HSE06 run on KBa5PoB3O9 [No. 140] finished: unit cell volume (Z = 8) = 2865 Å³, volume per atom = 18.85 Å³
PBEsol run on BiInO3 (bismuth indate) [No. 54] finished: unit cell volume = 308.1 Å³, number of atoms in the cell = 20
r²SCAN run on ZnTi2B2 [No. 187] finished: unit cell volume = 59.65 Å³, number of formula units Z = 1
rev-vdW-DF2 run on GaS (gallium(II) sulfide) [No. 194] finished: unit cell volume = 73.67 Å³, number of formula units Z = 2, volume per atom = 18.42 Å³
r²SCAN run on Co5TiSc2B2 [No. 127] finished: unit cell volume = 228.0 Å³, number of atoms in the cell = 20
AM05 run on Mg2SiGeBi4 [I-4] finished: cell volume (16 atoms) = 543.4 Å³
MACE-MPA-0 (machine-learned potential) run on NbTaLu2O8 [No. 3] finished: unit-cell volume = 145.2 Å³, number of formula units Z = 1
r²SCAN run on FeMn3N [No. 221] finished: unit cell volume (5 atoms) = 59.90 Å³
PET-OMAD-S (machine-learned potential) run on Si3C2Ge [No. 119] finished: cell volume = 158.3 Å³, number of formula units Z = 2
PET-OMAD-S (machine-learned potential) run on Y4CTe2 [C2/m] finished: cell volume = 336.4 Å³, number of atoms in the cell = 14
r²SCAN run on KNaLi6Pb2O8 [P1] finished: conventional cell volume = 214.9 Å³, number of atoms in the cell = 18
rev-vdW-DF2 run on PrNHCl [No. 62] finished: conventional cell volume (16 atoms) = 252.2 Å³
PBEsol run on GaAlP2 [No. 8] finished: volume of the unit cell = 486.6 Å³, number of formula units Z = 6, volume per atom = 20.28 Å³
r²SCAN run on Ni2AsTe [No. 187] finished: volume of the conventional unit cell (4 atoms) = 64.76 Å³
r²SCAN run on GaZnAu2La [No. 22] finished: unit-cell volume (Z = 4) = 420.3 Å³
r²SCAN run on Pt4Sb5As3 [No. 146] finished: volume of the unit cell (hexagonal axes) = 760.0 Å³, number of formula units Z = 3
PBEsol run on InSc2N3 [No. 123] finished: cell volume V (Z = 2) = 139.8 Å³
PBEsol run on AgI [Fm-3m] finished: unit cell volume = 214.4 Å³, number of atoms in the cell = 8, volume per atom = 26.79 Å³
PBEsol run on Sn5STe4 [No. 166] finished: conventional cell volume (hexagonal axes) = 882.2 Å³, number of formula units Z = 3, volume per atom = 29.41 Å³
PBEsol run on Na2O (disodium oxide) [No. 227] finished: unit cell volume (24 atoms) = 982.0 Å³, volume per atom = 40.92 Å³
PBEsol+D3(BJ)+U run on Cu2ZnGeTe4 [I-42m] finished: cell volume V (16 atoms) = 407.8 Å³
r²SCAN run on Al3RuNb2 [No. 166] finished: conventional cell volume (hexagonal axes) = 279.0 Å³, number of formula units Z = 3
r²SCAN run on MoMgCa2N4 [No. 31] finished: conventional cell volume = 244.8 Å³, number of formula units Z = 2
r²SCAN run on Sc5CO5 [No. 12] finished: unit cell volume = 262.5 Å³, number of atoms in the cell = 22